DFT results

Task: estimate the PBEsol+DMFT at 600 K with a fixed double counting, paramagnetic result for Ti2AsH [Cmcm, No. 63].
Answer: paramagnet's gap by DMFT 0.0 eV, mass enhancement by DMFT 1.22, electronic heat capacity coefficient γ by DMFT, per formula unit 3.7 mJ/(mol K²), largest instantaneous local moment along one axis by DMFT 1.65 μB and paramagnet's largest lasting local moment along one axis by DMFT 0.12 μB

Q: What does r²SCAN+rVV10 give for La5GeTe4 [I4/m, No. 87]?
A: The bulk modulus is 60 GPa.

Q: What does r²SCAN+U+rVV10 give for NiBr2 [R-3m]?
A: The magnetic moment is 0.00 μB per atom.

Task: estimate the r²SCAN result for Be2Cu2O5 [Pm, No. 6].
Answer: formation energy -1.50 eV per atom

Task: estimate the r²SCAN with HSE06 band edges result for interstitial H in wolframite-type MgWO4 [P2/c] (in the growth that favours it most) (remark: further charges may be stable).
Answer: formation energy with Fermi level at valence band top (charge +1) -2.57 eV, formation energy with Fermi level at valence band top (charge 0) 1.22 eV and formation energy with Fermi level at valence band top (charge -1) 6.76 eV

Task: estimate the r²SCAN with HSE06 band edges result for Zr on Ac's site in AcSF [P4/nmm] (in the growth that favours it most) (remark: further charges may be stable).
Answer: formation energy with Fermi level at valence band top (charge +1) -0.72 eV, formation energy with Fermi level at valence band top (charge 0) 1.63 eV and formation energy with Fermi level at valence band top (charge -1) 5.31 eV

Task: estimate the r²SCAN result for SnPt4Rh4 [I4/mmm, No. 139].
Answer: resistivity times mean free path along worst axis 7.21 ×10⁻¹⁶ Ω m²

Task: estimate the PET-MAD-S 1.6+D3(BJ) (machine-learned potential) result for C8H12 [C2/c] (at 4 GPa) (remark: without LO-TO splitting).
Answer: highest zone-center phonon 3260 cm⁻¹